Formula  Symmetry  Functional  Result
Pr2Te4O11  C2/c  revPBE+D3  unit cell volume 1050 Å³; number of atoms in the cell 68; volume per atom 15.44 Å³
Ba  Fm-3m  PET-OMat-S (machine-learned potential)  unit cell volume 261.5 Å³; number of atoms in the cell 4
Li2PbSnS2Se2  P-421m  DFT (PBEsol)  unit cell volume 389.3 Å³; number of atoms in the cell 16; volume per atom 24.33 Å³
PtCoSi  F-43m  DFT (PBE)  unit cell volume (12 atoms) 175.2 Å³
CaHfPt2  P4/mmm  PET-OMat-S (machine-learned potential)  unit cell volume (Z = 1) 81.43 Å³
ordered Hf0.5Ti1.5IrAl8  I4mm  r2SCAN+D3(BJ)-ATM  unit cell volume (44 atoms) 703.7 Å³
pyrite-type ZnS2  -  revPBE+D3  unit cell volume (12 atoms) 202.6 Å³
Al4MnCu  P4/mmm  PET-OMat-S (machine-learned potential)  unit cell volume 82.31 Å³; number of atoms in the cell 6
YAl4  Imma  DFT (PBEsol)  unit cell volume (Z = 4) 372.5 Å³; volume per atom 18.62 Å³
Zn5HgSe3Te3  P3m1  Stillinger-Weber (force field)  unit cell volume 316.3 Å³; number of atoms in the cell 12; volume per atom 26.36 Å³
Ag2SiTe3  C2/c  DFT (PBEsol)  unit cell volume (Z = 4) 745.2 Å³
Nb2PdAl3  P63/mmc  MACE-MPA-0 (machine-learned potential)  unit cell volume 191.0 Å³; number of formula units Z 2
HfVF6  Fm-3m  r2SCAN+rVV10  unit cell volume (Z = 4) 531.5 Å³; volume per atom 16.61 Å³
Pb2TiO5  Pnma  r2SCAN+rVV10  unit cell volume (Z = 4) 457.0 Å³
B2 ScPt  -  PET-MAD-S 1.6 (machine-learned potential)  unit cell volume 35.30 Å³; number of formula units Z 1
rock-salt TmAs  -  rVV10  unit cell volume 193.0 Å³; number of formula units Z 4